Calculated properties

fluorite-type Al2Cu by SevenNet-l3i5 (machine-learned potential) -> unit-cell volume (Z = 4) 194.2 Å³